Calculated properties

Compound  Space group  System  Theory  ΔEf [eV per atom]
Ba2Pd2Al  C2/c  -  r2SCAN  -0.61
Tl2Ac2Ti3O10  I4/mmm  -  r2SCAN+rVV10  -3.15
Cs2Rb2CdP2  R-3m  -  PET-MAD-S 1.6 (machine-learned potential)  -0.46
tetragonal Nb5Ge3  -  spin polarization neglected  r2SCAN  -0.54
La3AlSe6  Cmc2_1  -  r2SCAN  -2.03
AsTeS3  P2_1/c  -  r2SCAN+rVV10  0.03
Tl3NpSn2S6  C2/m  -  r2SCAN+rVV10  -0.81
FeCo2Pt  I4/mmm  -  r2SCAN  -0.11